Simulation summary

Mg2HfIn (P4/mmm), Nb replacing Hf, site fraction 1/8 by HSE12s => D(E) averaged from about 0.4 eV below to about 0.4 eV above E_F 0.358 states/eV per atom
BaSrPbGe (C2) by r2SCAN => cell volume per atom 35.3 Å³/atom